Simulation summary

At the hybrid DFT (HSE06) level, LaPdAgGa₂ [I4̄m2] (remark: doubtful: it relaxed to a cell whose proportions differ from the given one's by over 8%) shows a unit cell volume of 206.2 Å³ and a number of atoms in the cell of 10. At the DFT (PBEsol) level, FePt₄Zn [P4/mmm] shows a unit cell volume (Z = 1) of 84.74 Å³.